[PBEsol] MnFeCoPd8 [Cm]: volume of the conventional unit cell (22 atoms) = 306.3 Å³
[r2SCAN] MgAu5Zn [P4/mmm]: volume of the unit cell = 124.5 Å³, number of formula units Z = 1